Computed values

According to r²SCAN+rVV10, Pt(001) on top of polar orthorhombic hafnia-structured HfO$_{2}$(210) (remark: this method failed a lab check: a work of adhesion's change between two substrates) has an interfacial work of separation of 1.60 J m-2, a work of adhesion W$_{ad}$ (at most 2γ_metal) of 1.60 J m-2 and a θ$_{c}$ of 111 deg.

At the r²SCAN+rVV10 level, Sn(100) on top of Al-terminated Ti$_{2}$AlC(0001) (remark: this method failed its lab check) shows an interfacial work of separation of 1.39 J m-2, a work of adhesion W$_{ad}$ (at most 2γ_metal) of 1.19 J m-2 and a θ$_{c}$ of 0 deg.

At the r²SCAN+rVV10 level, a film of Pr$_{2}$O$_{2}$S(0001) on RbLuO$_{2}$(0001) shows an interfacial work of separation of 0.21 J m-2, a smallest cross-interface atomic separation of 3.26 Å and a dipole potential step across the interface of 0.70 eV.

According to r²SCAN+rVV10, a film of ThNi$_{2}$(10$\bar{1}$1) on HoAs(100) has an interfacial work of separation of 1.76 J m-2, a smallest cross-interface atomic separation of 2.39 Å and a contact potential difference of -0.64 eV.

According to r²SCAN+rVV10, Ta(110) on top of ZrN(110) has an interfacial work of separation of 4.09 J m-2, a work of adhesion W$_{ad}$ (at most 2γ_metal) of 4.09 J m-2, a θ$_{c}$ of 65 deg and an interfacial distance of 2.31 Å.

According to r²SCAN+rVV10, a film of CdSiAs$_{2}$(110) on YN(100) has an interfacial work of separation of 0.87 J m-2, a smallest cross-interface atomic separation of 1.74 Å and a dipole potential step across the interface of 1.98 eV.

At the r²SCAN+rVV10 level, a film of CuAl(001) on cubic TaN(100) shows an interfacial work of separation of 1.95 J m-2, a smallest cross-interface atomic separation of 2.00 Å and a contact potential difference of 0.984 eV.

At the r²SCAN+rVV10 level, a film of tetragonal YSi$_{2}$(103) on TbPO$_{4}$(110) (remark: this method failed a lab check: work of separation) shows an interfacial work of separation of 0.67 J m-2.

At the r²SCAN+rVV10 level, Fm-3m Co2MnSn(110) on P4mm BaTiO3(100) (remark: this method failed a lab check: work of separation) shows an interfacial work of separation of 1.44 J m-2.

According to r²SCAN+rVV10, P-3m1 PtSe2(0001) on Pmc21 AlGaN2(110) [wurtzite (10-10)] (remark: this method failed a lab check: work of separation) has an interfacial work of separation of 0.560 J m-2.

According to r²SCAN+rVV10, P42/mnm IrO2(100) on Pnma YScO3(100) (remark: this method failed a lab check: work of separation) has an interfacial work of separation of 3.01 J m-2.

At the r²SCAN+rVV10 level, Cu(111) on top of Ti-terminated Ti$_{2}$AlN(0001) shows an interfacial work of separation of 4.39 J m-2, a work of adhesion W$_{ad}$ (at most 2γ_metal) of 3.71 J m-2, a θ$_{c}$ of 0 deg and an interfacial distance of 2.21 Å.

According to r²SCAN+rVV10, a film of ZnPdF$_{6}$(01$\bar{1}$2) on ZnO(10$\bar{1}$0) has an interfacial work of separation of 0.772 J m-2, a smallest cross-interface atomic separation of 1.98 Å and a dipole potential step across the interface of 1.51 eV.

According to r²SCAN+rVV10, RuAl(110) on Sn-ended Zr2SnC(0001) (211 MAX structure) has an interfacial work of separation of 3.23 J m-2, a work of adhesion W$_{ad}$ (at most 2γ_metal) of 3.23 J m-2, a θ$_{c}$ of 79 deg and an interfacial distance of 2.33 Å.

At the r²SCAN+rVV10 level, Fm-3m Pd(100) on Cmcm ZrSi(010) shows an interfacial work of separation of 4.50 J m-2, a smallest cross-interface atomic separation of 2.29 Å and a contact potential difference of 0.586 eV.

According to r²SCAN+rVV10, Fm-3m ZrB12(100) on P63/mmc Zr(10-10) has an interfacial work of separation of 5.17 J m-2, a smallest cross-interface atomic separation of 2.20 Å and a contact potential difference of 1.09 eV.

According to r²SCAN+rVV10, a film of NiSb$_{2}$(010) on WS$_{2}$(0001) (remark: this method failed a lab check: work of separation) has an interfacial work of separation of 0.32 J m-2.

According to r²SCAN+rVV10, a film of SrV$_{2}$O$_{6}$(100) on GeSb$_{2}$Te$_{4}$(0001) has an interfacial work of separation of 0.202 J m-2, a smallest cross-interface atomic separation of 2.90 Å and a dipole potential step across the interface of 1.73 eV.

According to r²SCAN+rVV10, a film of Sr$_{2}$Si(100) on GdAlO$_{3}$(110) has an interfacial work of separation of 1.62 J m-2, a smallest cross-interface atomic separation of 2.33 Å and a dipole potential step across the interface of -1.19 eV.

According to r²SCAN+rVV10, a film of AgIn$_{5}$Se$_{8}$(001) on ZnTe(100) has an interfacial work of separation of 0.70 J m-2, a smallest cross-interface atomic separation of 2.56 Å and a dipole potential step across the interface of -0.54 eV.

According to r²SCAN+rVV10, a film of Ni$_{3}$P(110) on Cu$_{2}$ZnSiTe$_{4}$(001) (remark: this method failed a lab check: work of separation) has an interfacial work of separation of 1.16 J m-2.

According to r²SCAN+rVV10, a film of Au(111) on Hf$_{5}$Si$_{3}$(0001) has an interfacial work of separation of 4.02 J m-2, a smallest cross-interface atomic separation of 2.47 Å and a contact potential difference of 2.09 eV.

At the r²SCAN+rVV10 level, a film of Pt$_{2}$Si(112) on AlF$_{3}$(10$\bar{1}$4), lattice match 3 (remark: this method failed a lab check: work of separation) shows an interfacial work of separation of 0.369 J m-2.

At the r²SCAN+rVV10 level, a film of LuMg(110) on PdSb$_{2}$(110) shows an interfacial work of separation of 2.82 J m-2, a smallest cross-interface atomic separation of 2.73 Å and a contact potential difference of -0.67 eV.